[HSE06+D3(BJ)] 4Hb-TaSe₂ in No. 194, Na_Ta (site 2 of 2), doped with 25% sodium: average DOS within approximately ±0.4 eV of the Fermi level = 0.452 states/eV per atom
[TM] Pt₃TaS₄Se₄ in No. 156, neutral V_Pt (site 1 of 3), simulation box of 36 atoms: average DOS within approximately ±0.4 eV of the Fermi level = 0.431 states/eV per atom
[r2SCAN] Ag₃Pt in No. 221: average DOS within approximately ±0.4 eV of the Fermi level = 0.272 states/eV per atom
[PBEsol] CoPt4Ni3Si8 in Pm, Zn substituting for Pt (site 1 of 4), 1 in 8: average DOS within approximately ±0.4 eV of the Fermi level = 0.277 states/eV per atom